Computed values

Am9O16 (space group P-1); r²SCAN; ΔEf: -3.2 eV per atom
trigonal Ba3Ho2OsO9 (space group P-3m1); r²SCAN; ΔEf: -2.9 eV per atom
tetragonal AgGa3P2Se2 (space group P-4m2); PBEsol+D3(BJ) (remark: doubtful: it includes the strain energy of another functional's geometry); ΔEf: -0.3 eV per atom
tetragonal Sr3HfFe2O9 (space group P4/mmm); GGA-PBEsol; ΔEf: -2.5 eV per atom